compound & space group & theory & result \\
\hline
YCoSi2 & P63/mmc & DFT (r2SCAN) & volume of the unit cell (8 atoms) 127.0 Å³ \\
Cs$_3$RbAu$_7$Sn$_2$ & R3m & DFT (PBEsol) & unit cell volume (hexagonal axes) 1186 Å³; number of formula units Z 3; volume per atom 30.41 Å³ \\
YPb$_2$ & P2$_1$/m & rev-vdW-DF2 & cell volume V 177.3 Å³; number of atoms in the cell 6 \\
manganese phosphorus triselenide & R-3 & rev-vdW-DF2 & cell volume (hexagonal axes) 687.0 Å³; number of formula units Z 6 \\
HgSnS3 & R-3 & DFT-LDA & unit cell volume (hexagonal axes) 654.8 Å³; number of atoms in the cell 30 \\
CrPt2CoO4 & P-1 & PET-OMat-S (machine-learned potential) & unit cell volume (Z = 1) 88.72 Å³ \\
ordered CdSe$_{0.5}$Te$_{0.5}$ & R3m & PET-OMAD-S (machine-learned potential) & unit-cell volume (hexagonal axes, 12 atoms) 373.4 Å³ \\
3C-silicon carbide & - & DFT (r2SCAN) & unit cell volume (8 atoms) 82.61 Å³ \\
Y$_6$AsN$_2$S$_2$ & C2/m & SevenNet-0 (machine-learned potential) & unit cell volume (22 atoms) 454.2 Å³ \\
CaIrRuSn2 & I-4m2 & DFT (PBEsol) & volume of the unit cell (Z = 2) 214.0 Å³ \\
Nb$_2$Pd$_3$Pt$_4$ & C2/m & DFT (r2SCAN) & unit cell volume 277.7 Å³; number of formula units Z 2 \\
Ta$_5$WN$_3$ & Cm & PET-OMAD-S (machine-learned potential) & cell volume V (Z = 2) 232.2 Å³ \\
Ni$_3$Ag & Fm-3m & DFT (PBE) & volume of the conventional unit cell (Z = 4) 202.3 Å³; volume per atom 12.65 Å³ \\
Y3Cu4Si2 & P-62m & DFT (r2SCAN) & unit-cell volume 161.1 Å³; number of formula units Z 1; volume per atom 17.90 Å³ \\
MgBe$_{12}$C$_5$N$_2$ & R-3m & r²SCAN+rVV10 & cell volume V (hexagonal axes, 120 atoms) 831.6 Å³ \\
CaLa$_2$MgCo & P4/mmm & DFT (r2SCAN) & unit cell volume 156.7 Å³; number of atoms in the cell 5; volume per atom 31.34 Å³ \\
TaVB$_3$ & Cmcm & PET-MAD-S 1.6 (machine-learned potential) & unit cell volume 181.5 Å³; number of formula units Z 4 \\
LiMn2Ti3O8 & C2/m & r²SCAN+U & volume of the unit cell 310.2 Å³; number of formula units Z 2 \\
NiCdGa & Amm2 & DFT-LDA & cell volume 194.3 Å³; number of formula units Z 4 \\
Ac$_3$Cu$_4$Si$_4$ & P-4m2 & DFT (r2SCAN) & unit cell volume (11 atoms) 229.9 Å³; volume per atom 20.90 Å³ \\
AuCu$_2$SiS$_4$ & I-42m & DFT (r2SCAN) & unit cell volume 296.5 Å³; number of atoms in the cell 16; volume per atom 18.53 Å³ \\
SrRhSi & P4/nmm & PET-OMat-S (machine-learned potential) & unit-cell volume 147.0 Å³; number of formula units Z 2; volume per atom 24.50 Å³ \\
4H-Ag & P63/mmc & PET-OMat-S (machine-learned potential) & unit-cell volume (4 atoms) 71.33 Å³ \\
BaCa2Au2 & I4/mmm & DFT (r2SCAN) & volume of the conventional unit cell (Z = 2) 311.8 Å³ \\
RbTl$_2$TaSe$_4$ & I-42m & DFT (PBEsol) & unit cell volume 500.0 Å³; number of atoms in the cell 16 \\
NbAl$_4$ & I4/m & optB88-vdW & unit cell volume 164.7 Å³; number of formula units Z 2; volume per atom 16.47 Å³ \\
hcp Co & P63/mmc & DFT (r2SCAN) & unit cell volume 21.24 Å³; number of atoms in the cell 2; volume per atom 10.62 Å³ \\
B2 ruthenium aluminide & - & DFT (PBEsol) & volume of the unit cell (2 atoms) 26.36 Å³; volume per atom 13.18 Å³ \\
Au & Fm-3m & DFT (PBEsol) & cell volume (4 atoms) 67.95 Å³; volume per atom 16.99 Å³ \\
KAgZnTe$_2$ & I-4m2 & hybrid DFT (HSE06) & unit cell volume (10 atoms) 299.5 Å³ \\
Na4Pd9Sn3 & Pm-3m & DFT (r2SCAN) & cell volume (Z = 1) 277.4 Å³; volume per atom 17.34 Å³ \\
MgPt$_2$Al$_2$ & P-3m1 & DFT (PBE) & volume of the unit cell (Z = 1) 85.25 Å³ \\